Simulation summary

r²SCAN gives Zr2Hf7Sc (Cmmm, orthorhombic) a states at the Fermi level per eV per atom of its element (Sc 3d) of 0.69, a states at the Fermi level per eV per atom of its element (Hf 5d) of 0.77 and a states at the Fermi level per eV per atom of its element (Zr 4d) of 0.80.
r²SCAN predicts that Nb14S5 (Pnma) has a states at the Fermi level per eV per atom of its element (Nb 4d) of 0.60 and a states at the Fermi level per eV per atom of its element (S 3p) of 0.066.
r²SCAN predicts that Ga3Cr4Y2C3 (C2/c, monoclinic) has a states at the Fermi level per eV per atom of its element (Y 4d) of 0.25, a states at the Fermi level per eV per atom of its element (Cr 3d) of 0.70, a states at the Fermi level per eV per atom of its element (Ga 4s) of 0.024, a states at the Fermi level per eV per atom of its element (Ga 4p) of 0.18 and a states at the Fermi level per eV per atom of its element (C 2p) of 0.17.
r²SCAN gives BaY2Ag3 (P4/mmm) a states at the Fermi level per eV per atom of its element (Ba 5d) of 0.86, a states at the Fermi level per eV per atom of its element (Y 4d) of 0.99 and a states at the Fermi level per eV per atom of its element (Ag 4d) of 0.054.
r²SCAN predicts that VTiS3 (P2_1/m, monoclinic) has a states at the Fermi level per eV per atom of its element (Ti 3d) of 0.82, a states at the Fermi level per eV per atom of its element (V 3d) of 0.23 and a states at the Fermi level per eV per atom of its element (S 3p) of 0.049.
r²SCAN gives CaAu2Zn10 (Fmmm) a states at the Fermi level per eV per atom of its element (Ca 3d) of 0.81, a states at the Fermi level per eV per atom of its element (Au 5d) of 0.077 and a states at the Fermi level per eV per atom of its element (Zn 3d) of 0.007.
r²SCAN+U predicts that Mn2O3F (Amm2) has a states at the Fermi level per eV per atom of its element (Mn 3d) of 0.17, a states at the Fermi level per eV per atom of its element (O 2p) of 0.061 and a states at the Fermi level per eV per atom of its element (F 2p) of 0.053.
r²SCAN predicts that Pt2ThLu (Amm2, orthorhombic) has a states at the Fermi level per eV per atom of its element (Lu 5d) of 0.70, a states at the Fermi level per eV per atom of its element (Lu 4f) of 0.002, a states at the Fermi level per eV per atom of its element (Th 6d) of 0.95, a states at the Fermi level per eV per atom of its element (Th 5f) of 0.28 and a states at the Fermi level per eV per atom of its element (Pt 5d) of 0.12.